First-principles data

formula	symmetry	method	net magnetic moment [μB/atom]
CeFe2B2C	I4/mmm	DFT-r2SCAN	0.0
LaCo2Se2	I4/mmm	DFT-r2SCAN	0.0
CdGa2Se2S2	R-3m	HSE06+D3	0.0
intermetallic ScZrCoNi	F-43m	DFT-PBE	0.1